DFT results

Compound	Space group	Functional	Remark	Unit cell volume (hexagonal axes, 24 atoms) [Å³]
mercury lead fluoride HgPbF6	R-3	DFT-PBEsol	doubtful: two programs disagree under PBEsol	400.3